First-principles data

BaPtBi (Imma) | r²SCAN+rVV10 | energy above hull: 34 meV/atom | cohesive energy: 4.47 eV/atom | states at Fermi level: 0.41 per eV per atom | unenhanced Sommerfeld coefficient: 2.88 mJ/(mol K²) | density: 9.62 g/cm³ | formation energy with spin-orbit coupling: -0.798 eV/atom
TaNb4W4 (I4/mmm) | DFT-r2SCAN | energy above hull: 9 meV/atom | cohesive energy: 7.34 eV/atom | states at Fermi level: 0.71 per eV per atom | unenhanced Sommerfeld coefficient: 15.03 mJ/(mol K²) | density: 14.03 g/cm³ | formation energy with spin-orbit coupling: -0.048 eV/atom